First-principles data

r²SCAN+rVV10 gives Ce1 Cs1 Na1 Se3 (space group P2₁/m) an E above hull of 90 meV atom⁻¹, a cohesive energy Ec of 4.01 eV atom⁻¹ and a mass density of 4.43 g cm⁻³.